formula  symmetry  functional  result
Mg2CdHg2Te5  R3m, #160  PET-MAD-S 1.6 (machine-learned potential)  unit cell volume (hexagonal axes, 30 atoms) 1043 Å³; volume per atom 34.77 Å³
Cs2KFeOF5  I4mm, #107  r²SCAN+U  unit cell volume 362.0 Å³; number of atoms in the cell 20
In5P3As2  I-4m2, #119  LAK  unit cell volume (20 atoms) 559.7 Å³
GaAlPSb  I212121, #24  r2SCAN  conventional cell volume 391.9 Å³; number of formula units Z 4; volume per atom 24.49 Å³
Hf2Zr2TaNb3Sn4  C2, #5  r2SCAN  conventional cell volume 505.3 Å³; number of atoms in the cell 24; volume per atom 21.05 Å³
Ni2Te3  R-3  MACE-MPA-0 (machine-learned potential)  volume of the conventional unit cell (hexagonal axes, 30 atoms) 648.7 Å³; volume per atom 21.62 Å³
Mn2O3  R-3, #148  r²SCAN+U  unit-cell volume (hexagonal axes, 240 atoms) 2405 Å³
ThPt3  Pm-3m, #221  r2SCAN  unit cell volume (Z = 1) 75.00 Å³
Mg7Au2Sn  R-3m, #166  r2SCAN  volume of the unit cell (hexagonal axes, Z = 3) 620.7 Å³
MnTiO3  R3c  SevenNet-l3i5 (machine-learned potential)  volume of the unit cell (hexagonal axes) 334.5 Å³; number of atoms in the cell 30
WN2  Fd-3m  PBEsol  cell volume V (Z = 8) 620.2 Å³; volume per atom 25.84 Å³
ScTiH3  P4/nmm, #129  LDA  volume of the unit cell (Z = 2) 88.80 Å³
TiWNi6  P-6m2, #187  r2SCAN  unit cell volume 91.84 Å³; number of atoms in the cell 8; volume per atom 11.48 Å³
SnSiC2  P-4m2  PBEsol  unit-cell volume (4 atoms) 51.48 Å³
Sc3AlN4  Imm2, #44  LDA  volume of the unit cell (16 atoms) 192.9 Å³; volume per atom 12.06 Å³
RbKLi2Cd2Te4  C222, #21  r2SCAN  volume of the unit cell 642.9 Å³; number of formula units Z 2
Ta3Mo  C2/m, #12  PET-MAD-S 1.6 (machine-learned potential)  volume of the unit cell (16 atoms) 280.3 Å³
BaSrHgP2  P3m1, #156  PBEsol  cell volume V (Z = 1) 141.4 Å³
TiVGe  I4/mmm  AM05  unit-cell volume (12 atoms) 175.4 Å³; volume per atom 14.62 Å³
Si2Te3  P-31m  r²SCAN+rVV10  cell volume (Z = 2) 329.5 Å³
La2YIn3S6  C2/m, #12  r2SCAN  unit cell volume 669.8 Å³; number of atoms in the cell 24
Cu4CoAl5  P4/mmm, #123  MACE-MPA-0 (machine-learned potential)  unit cell volume (Z = 1) 128.1 Å³
Ba2Pd2Al  Fdd2, #43  r2SCAN  conventional cell volume 1093 Å³; number of formula units Z 8
Sr3Ga2SnSi  Imm2, #44  PBEsol  unit cell volume (Z = 2) 392.5 Å³; volume per atom 28.03 Å³